compound; space group; case; method; filled surface states above valence top [eV]; tensile surface stress averaged over directions [N/m]
P2O5; Fdd2; (110) surface, ending in O over O and P; r2SCAN meta-GGA; 1.80; 0.1